potassium manganese selenide K2MnSe2 (Ibam, no. 72) by HSE06 → calculated minimum direct energy gap 3.25 eV, density ρ 3.14 g cm⁻³
lanthanum tin sulfide La2SnS5 (Pbam, no. 55) by HSE06 → calculated minimum direct energy gap 0.73 eV, calculated energy gap including spin-orbit interaction 0.58 eV
copper mercury aluminum bromide CuHgAlBr6 (C2, no. 5) by HSE06 → calculated minimum direct energy gap 2.61 eV
M'-TaLuO4 by HSE06 → calculated minimum direct energy gap 6.10 eV
RaAsS3 (C2/m, no. 12) by HSE06 → calculated minimum direct energy gap 2.63 eV, calculated energy gap including spin-orbit interaction 2.62 eV
VCu3Te3Se (R3m, no. 160) by HSE06 → calculated minimum direct energy gap 1.47 eV
RbTlF2 (P4/nmm) by HSE06 → calculated minimum direct energy gap 4.74 eV
LiAuO2 (C2/m) by r2SCAN+rVV10 → calculated minimum direct energy gap 2.02 eV